Q: What does PBE give for CaEu3Pt4 (space group Pmm2)?
A: The cell volume is 193.8 Å³ and the number of formula units Z is 1.

Q: What does SevenNet-l3i5 (machine-learned potential) give for YNi2Cu4 (space group I4/mmm)?
A: The unit cell volume (14 atoms) is 193.2 Å³.

Task: estimate the SevenNet-0 (machine-learned potential) result for SnSi3O8 (space group P3).
Answer: unit cell volume 216.4 Å³ and number of formula units Z 1

Task: estimate the r2SCAN result for the Ti-Fe-Co compound TiFeCo$_2$ (space group Fm$\bar{3}$m, cubic).
Answer: volume of the unit cell 197.4 Å³, number of formula units Z 4 and volume per atom 12.34 Å³

Task: estimate the LDA result for KNaZnCdSbAs (space group P3m1).
Answer: unit cell volume 151.8 Å³ and number of formula units Z 1

Task: estimate the r2SCAN result for Ti$_2$InC MAX phase.
Answer: unit-cell volume (8 atoms) 120.1 Å³

Task: estimate the PET-OMAD-S (machine-learned potential) result for Al7P4As3 (space group R3m).
Answer: unit-cell volume (hexagonal axes, Z = 3) 901.4 Å³ and volume per atom 21.46 Å³

Q: What does GFN1-xTB (tight binding) give for the lead cadmium zinc selenide Pb$_6$CdZnSe$_8$ (space group P2/m, monoclinic)?
A: The cell volume V (16 atoms) is 405.9 Å³.

Task: estimate the PET-MAD-S 1.6 (machine-learned potential) result for the strontium mercury indium germanide SrHgIn$_2$Ge (space group I4mm, tetragonal).
Answer: cell volume (10 atoms) 262.3 Å³ and volume per atom 26.23 Å³

Task: estimate the PBE result for the magnesium indium nitride Mg$_3$In$_2$N$_4$ (space group C2/c, monoclinic).
Answer: unit-cell volume 498.2 Å³ and number of atoms in the cell 36

Q: What does HSE06 give for germanium dioxide (space group Pa$\bar{3}$, cubic)?
A: The volume of the unit cell (12 atoms) is 102.6 Å³.

Q: What does PBE+U give for MoBr3 (space group Pmmn)?
A: The unit cell volume is 634.1 Å³ and the number of formula units Z is 4.

Q: What does r2SCAN give for the V-Ni compound VNi (space group Amm2, orthorhombic)?
A: The volume of the unit cell (12 atoms) is 140.9 Å³.

Task: estimate the SevenNet-0 (machine-learned potential) result for the zirconium hafnium nitride ZrHf$_5$N$_6$ (space group C2/m, monoclinic).
Answer: unit cell volume (24 atoms) 282.9 Å³ and volume per atom 11.79 Å³

Q: What does r2SCAN give for the Cs-Pb compound Cs$_4$Pb$_5$ (space group P2$_1$, monoclinic)?
A: The unit-cell volume (Z = 2) is 901.1 Å³.

Q: What does MACE-MPA-0+D3(BJ) (machine-learned potential) give for Ca$_3$H$_2$I$_4$ (space group I4/mmm, tetragonal)?
A: The unit cell volume (Z = 2) is 674.0 Å³.

Q: What does MS0 give for Hf4WCN4 (space group I4mm)?
A: The cell volume (Z = 2) is 226.3 Å³.

Q: What does MACE-MPA-0 (machine-learned potential) give for BaNbO$_2$S (space group P4/mmm, tetragonal)?
A: The volume of the unit cell (Z = 1) is 87.10 Å³.

Task: estimate the r2SCAN+rVV10 result for C14 TiCr$_2$.
Answer: unit cell volume (Z = 4) 157.8 Å³ and volume per atom 13.15 Å³

Q: What does r2SCAN give for RbCd(NO$_2$)$_3$ (space group R3, rhombohedral)?
A: The unit-cell volume (hexagonal axes) is 462.7 Å³ and the number of formula units Z is 3.

Task: estimate the vdW-DF result for tungsten mononitride (space group P6$_3$/mmc, hexagonal).
Answer: unit cell volume 43.02 Å³, number of atoms in the cell 4 and volume per atom 10.76 Å³

Q: What does r2SCAN give for the Y-Cu-Al compound YCu$_2$Al$_5$ (space group Immm, orthorhombic)?
A: The unit cell volume (Z = 2) is 267.0 Å³.

Task: estimate the PBEsol result for BaSrHf₂O₆ (space group R3).
Answer: cell volume (hexagonal axes) 454.5 Å³, number of formula units Z 3 and volume per atom 15.15 Å³

Task: estimate the PET-MAD-S 1.6 (machine-learned potential) result for WGe2SiO8 (space group Cmm2).
Answer: unit cell volume (24 atoms) 228.9 Å³

Task: estimate the r2SCAN+rVV10 result for the Pd-Bi compound Pd$_2$Bi (space group P6$_3$/mmc, hexagonal).
Answer: cell volume 110.3 Å³, number of formula units Z 2 and volume per atom 18.38 Å³

Q: What does PBEsol give for Sn2GeN4 (space group P21/m)?
A: The unit cell volume (Z = 2) is 212.3 Å³.

Task: estimate the r2SCAN result for the sodium lithium tantalum sulfide NaLiTa$_2$S$_4$ (space group Pnnm, orthorhombic).
Answer: cell volume V 268.8 Å³ and number of formula units Z 2

Q: What does r2SCAN+rVV10 give for NbRuSb half-Heusler?
A: The unit cell volume (Z = 4) is 232.1 Å³.

Q: What does r2SCAN+U give for the strontium zinc nickel oxide SrZnNiO$_3$ (space group P2$_1$/m, monoclinic)?
A: The unit cell volume is 884.2 Å³, the number of atoms in the cell is 72 and the volume per atom is 12.28 Å³.

Q: What does MACE-MPA-0 (machine-learned potential) give for TaNbCo6 (space group Pmm2)?
A: The cell volume V (8 atoms) is 98.14 Å³.

Q: What does r2SCAN give for CaZr$_2$C$_2$O (space group P4/nmm, tetragonal)?
A: The unit-cell volume is 159.8 Å³ and the number of formula units Z is 2.

Task: estimate the r2SCAN result for Nb3Tl (space group Pm-3n).
Answer: volume of the unit cell (Z = 2) 150.9 Å³